RbTlCdF₄ (space group I4mm, tetragonal)
functional: r²SCAN
E_hull: 29 meV per atom
cohesive energy (E_coh): 3.50 eV per atom
mass density: 5.95 g/cm3
ΔHf (incl. SOC): -2.416 eV per atom

Na₃AlBi₂ (space group Ibam, orthorhombic)
functional: r2SCAN+rVV10
E_hull: 12 meV per atom
cohesive energy (E_coh): 2.41 eV per atom
mass density: 4.91 g/cm3
ΔHf (incl. SOC): -0.355 eV per atom

K(IF5)2(HF2) (space group I4/mcm)
functional: r²SCAN
E_hull: 0.0 meV per atom
cohesive energy (E_coh): 2.90 eV per atom
mass density: 3.40 g/cm3
ΔHf (incl. SOC): -1.876 eV per atom

CsMn₂P₆O₁₈ (space group P-1, triclinic)
functional: r2SCAN+U
E_hull: 1 meV per atom
mass density: 3.02 g/cm3

Bi₂ZrS₅ (space group Cmcm, orthorhombic)
functional: r2SCAN+rVV10
E_hull: 120 meV per atom
cohesive energy (E_coh): 4.14 eV per atom
mass density: 4.93 g/cm3
ΔHf (incl. SOC): -0.752 eV per atom

TeSeO (space group P2₁/m, monoclinic)
functional: r2SCAN+rVV10
E_hull: 82 meV per atom
cohesive energy (E_coh): 3.17 eV per atom
mass density: 5.98 g/cm3
ΔHf (incl. SOC): -0.472 eV per atom

C₁₆H₁₄Cl₂O₂ (space group P-1, triclinic)
functional: r2SCAN+rVV10
E_hull: 223 meV per atom
cohesive energy (E_coh): 4.97 eV per atom
mass density: 1.49 g/cm3

Ba₂ScMoO₆ (space group P4₂/mnm, tetragonal)
functional: r2SCAN+U
E_hull: 0.0 meV per atom
mass density: 6.17 g/cm3